Simulation summary

We ran PET-OMat-S (machine-learned potential) on CoRhPt₄ (Cmmm) (1 + 1 superlattice) and found that its average volume per atom is 15 Å3/atom.

When TiNbCo₁₀ (C2/m) is calculated with SOGGA11, the density of electronic states g(E) within roughly 0.4 eV on either side of the Fermi level is 1.260 states/eV per atom, the spin polarisation near the Fermi level is -31.55 % and the highest spin moment of any atom is 1.266 Bohr magnetons.

We ran r2SCAN+U+rVV10 on TlMnSnBr₅ (C2/c) and found that its mean Bader basin volume V_Bader of Tl is 34.0 Å3, its mean Bader basin volume V_Bader of Mn is 15.3 Å3, its mean Bader basin volume V_Bader of Sn is 23.7 Å3 and its mean Bader basin volume V_Bader of Br is 40.5 Å3.

We ran HSE06 + spin-orbit coupling on beta′-Mg₉Si₅ and found that its undoped Seebeck coefficient at 900 K in the density-of-states scattering model is 32 μV K⁻¹.

We ran r2SCAN meta-GGA on La₄Zn₂O (I4/mmm) and found that its D_calc is 6.18 g/cc, its energy above the convex hull of competing phases is 40 meV atom⁻¹, its cohesive energy per atom is 4.11 eV per atom and its N(EF) is 0.41 per eV per atom.

When ordered Cd₀.₈Hg₀.₂Se (I4̄) is calculated with PET-OMAD-S (machine-learned potential), the wavenumber of the lowest-lying optical phonon at the Brillouin zone centre (negative if imaginary) is 34.51 cm⁻¹, the κl,avg (300 K) is 2.185 W/m·K, the κ_lat ⊥ c at room temperature is 2.192 W/m·K, the κL along the c axis at room temperature is 2.171 W/m·K and the direction-averaged lattice contribution to the thermal conductivity at room temperature with every element isotopically pure is 2.199 W/m·K.

When the (100) surface of LaNi2GeN (Cmcm) (3.7 Å film) is calculated with HSE06 hybrid DFT, the density of electronic states g(E) within roughly 0.2 eV on either side of the Fermi level is 0.358 states/eV per atom.

When a (11̄1)-oriented surface of AlPSe₃S (P1) (terminated by half a layer of Se over S, from the bulk band edges) is calculated with HSE06 hybrid DFT, the E_vac − E_VBM is 7.3 eV.

When M-type gadolinium tantalate (C2/c) (at 600 K) is calculated with r2SCAN meta-GGA, the lattice thermal conductivity is 3.0 W/m·K, the κL (isotopically pure) is 3.0 W/m·K, the κph with boundary scattering for 100 nm grains is 2.5 W/m·K, the phonon thermal diffusivity Dph is 0.98 mm²/s, the volumetric heat capacity at constant volume is 3.03 MJ/(m³ K) and the anharmonic linewidth/frequency (heat-capacity-weighted, %) is 4.8.

When rock-salt SnTe (Fm-3m) is calculated with r2SCAN+rVV10, the L* is 89, the a* coordinate in CIELAB color space is 7, the b* (CIELAB color) is 0.00 and the C* (CIELAB color) is 7.

When SrCuTeF (P4/nmm) (+2.4% uniaxial strain along [100], other dimensions held) is calculated with DFT (PBEsol), the wavenumber of the lowest-lying optical phonon at the Brillouin zone centre (negative if imaginary) is -27.49 cm⁻¹.

We ran HSE06 hybrid DFT on AgCd₂AlS₄ (Pmn2₁) and found that its calculated minimum vertical gap between the valence and conduction bands is 2.63 eV, its D_calc is 4.32 g/cc and its energy above the convex hull of competing phases is -3 meV atom⁻¹.

When LaZn₂Ga₂ (P4/nmm) is calculated with r2SCAN meta-GGA, the NN Zn–Ga separation is 2.48 Å and the NN La–Ga separation is 3.28 Å.

We ran r2SCAN+rVV10 on TlAgNpCl₆ (P3̄1c) and found that its in-plane electron effective mass m*ab is 32 m₀ and its effective electron mass in the c direction is 28 m₀.

We ran BLYP on the (100) surface of LuAu4 (I4/m) (9.9 Å film) and found that its density of electronic states g(E) within roughly 0.2 eV on either side of the Fermi level is 0.370 states/eV per atom.

We ran r2SCAN meta-GGA on Ca₆Zn₂O (P2₁/c) and found that its elastic constant C46 is -0.6 GPa.

We ran r2SCAN meta-GGA on Zr₄C₂SbP (P6̄m2) and found that its NN Zr–C separation is 2.33 Å, its NN Zr–P separation is 2.67 Å and its NN Zr–Sb separation is 3.03 Å.

We ran r2SCAN meta-GGA on YMgIn (P6̄2m) and found that its net magnetic moment μ is 0.0 μB/atom.

We ran r2SCAN+rVV10 on Cr3MoSe8 (Pm) and found that its elastic constant C44 is 11.8 GPa, its elastic constant C55 is 12.0 GPa, its elastic constant C66 is 48.6 GPa, its elastic constant C15 is 3.0 GPa, its elastic constant C25 is -3.0 GPa and its elastic constant C35 is 0.1 GPa.

When weberite-type Dy₃TaO₇ (C222₁) is calculated with r2SCAN meta-GGA, the vibrational Helmholtz energy A_vib at 50 K is 60 meV atom⁻¹, the vibrational Helmholtz energy A_vib at 100 K is 58 meV atom⁻¹, the vibrational Helmholtz energy A_vib at 200 K is 47 meV atom⁻¹, the vibrational Helmholtz energy A_vib at 298 K is 28 meV atom⁻¹, the vibrational Helmholtz energy A_vib at 600 K is -68 meV atom⁻¹ and the vibrational Helmholtz energy A_vib at 1000 K is -251 meV atom⁻¹.

We ran r2SCAN meta-GGA on AmZr₇O₁₆ (P1) and found that its per-atom electron population of the occupied Am(6d) states is 1.3, its normalized first moment of the occupied Am 6d projected density of states about the VBM is -3.93 eV, its per-atom electron population of the occupied Am(5f) states is 5.8, its normalized first moment of the occupied Am 5f projected density of states about the VBM is -1.00 eV, its per-atom electron population of the occupied Zr(4d) states is 1.7 and its normalized first moment of the occupied Zr 4d projected density of states about the VBM is -3.79 eV.

We ran r2SCAN meta-GGA on ordered Hf₀.₅Zr₀.₅Fe (P4/mmm) and found that its Neel temperature is 488 K, its TMF is 572 K, its Weiss constant θ is 220 K and its slowest magnon speed is 41 km/s.

We ran r2SCAN meta-GGA on MgCu₂GeSe₄ (I4̄2m) (-3% uniaxial strain along [001]) and found that its average volume per atom is 22 Å3/atom.

We ran PBE+U on RbVSiO₄ (Pna2₁) and found that its formation energy from the elements is -2.7 eV per atom.